[r2SCAN meta-GGA] NaCl-type ZnSe: volume of the conventional unit cell (8 atoms) = 150.3 Å³, volume per atom = 18.78 Å³